Simulation summary

r²SCAN with HSE06 band edges predicts that Cd on Ag's site in Na4AgF5 [Immm] (in the growth that favours it most) (remark: further charges may be stable) has a formation energy at the VBM for charge state +1 of -0.06 eV and a formation energy at the VBM for charge state -1 of 6.21 eV.

r²SCAN with HSE06 band edges predicts that Mg on Na's site in Na3Sn2ClF6 [R-3c] (site 6b at 0 0 0, in the growth that favours it most) has a formation energy at the VBM for charge state +1 of -1.76 eV, a formation energy at the VBM for charge state 0 of 1.27 eV and a formation energy at the VBM for charge state -1 of 5.31 eV.